Computed values

We ran LDA (VWN) on LaMnAs (space group P4/nmm, No. 129) and found that its N(E) within ~0.2 eV of EF is 0.928 states/eV per atom, its spin polarization P close to the Fermi level is -23.10 % and its highest spin magnetic moment among all atomic sites is 1.591 μB.
We ran SCAN+rVV10 on Sc4ZrAg5 (space group P4/mmm) and found that its N(E) within ~0.2 eV of EF is 0.836 states/eV per atom.
We ran optB88-vdW on La2ZrScGe2 (space group Immm, No. 71) (under 8 GPa pressure) and found that its N(E) within ~0.2 eV of EF is 1.243 states/eV per atom.
When Zr3SiAs (space group Cmcm) is calculated with HSE06, the N(E) within ~0.2 eV of EF is 0.499 states/eV per atom.
When cobalt disilicide (space group I4/mcm, No. 140) is calculated with HSE06, the N(E) within ~0.2 eV of EF is 0.225 states/eV per atom.
When SrCd2Sn2 (space group I4/mmm) (on the lattice of SrCd2Ge2) is calculated with HSE06, the N(E) within ~0.2 eV of EF is 0.295 states/eV per atom.
When Nb3ZnIn2 (space group P4/mmm, No. 123) (under 12 GPa pressure) is calculated with PBEsol (remark: doubtful), the N(E) within ~0.2 eV of EF is 0.389 states/eV per atom.
We ran r²SCAN on YMg5 (space group P6/mmm) and found that its N(E) within ~0.2 eV of EF is 0.520 states/eV per atom, its Drude ħω_p (rms average over x, y and z) is 4.543 eV, its Drude plasma frequency for light polarized in the basal plane is 4.222 eV, its c-axis unscreened plasma energy is 5.124 eV, its directionally averaged resistivity–mean free path product is 15.41 10⁻¹⁶ Ω m² and its basal-plane ρλ is 17.31 10⁻¹⁶ Ω m².